Ba2Mg3InGe4 (space group P-4m2) by r2SCAN meta-GGA => conventional cell volume (10 atoms) 251.7 Å³
Ti3NbC2N2 (space group P4mm) by GGA-PBEsol => unit-cell volume 79.42 Å³, number of formula units Z 1
Y4CoNi3Ga8 (space group Cm) by GGA-PBEsol => volume of the unit cell 535.4 Å³, number of atoms in the cell 32
BeHg2STe2 (space group P63mc) by PET-OMat-S+D3(BJ) (machine-learned potential) => cell volume V 326.2 Å³, number of formula units Z 2, volume per atom 27.18 Å³
Sn (space group P6/mmm) by RPBE+D3 => volume of the conventional unit cell 28.13 Å³, number of atoms in the cell 1, volume per atom 28.13 Å³
NaLiBe2As2 (space group P4/nmm) by r2SCAN meta-GGA => unit cell volume 190.1 Å³, number of atoms in the cell 12
TiMoSTe3 (space group P3m1) by rev-vdW-DF2 => volume of the conventional unit cell (6 atoms) 145.6 Å³, volume per atom 24.27 Å³
NaCl-type LaN by GGA-PBEsol => unit cell volume 144.9 Å³, number of formula units Z 4, volume per atom 18.11 Å³
Ge2N2O (space group Cc) by WC => conventional cell volume 267.4 Å³, number of formula units Z 4, volume per atom 13.37 Å³
Ir2GeB2 (space group I4/mmm) by r2SCAN meta-GGA => conventional cell volume (Z = 2) 117.1 Å³
LuHfNi2Ga4 (space group Amm2) by GGA-PBEsol => conventional cell volume 244.6 Å³, number of atoms in the cell 16
Ti2Sn (space group Cmcm) by r2SCAN meta-GGA => unit cell volume 223.2 Å³, number of formula units Z 4
ScInAl2N4 (space group R-3m) by GGA-PBE => cell volume V (hexagonal axes) 248.6 Å³, number of atoms in the cell 24
Ca11Co8PdGe12O48 (space group C2) by r2SCAN+U => cell volume V (Z = 2) 1864 Å³
Mn3S2Te (space group P63mc) by HSE06 hybrid DFT => volume of the unit cell 311.1 Å³, number of atoms in the cell 12
L10 CoNi by GGA-PBEsol => conventional cell volume (Z = 1) 20.74 Å³, volume per atom 10.37 Å³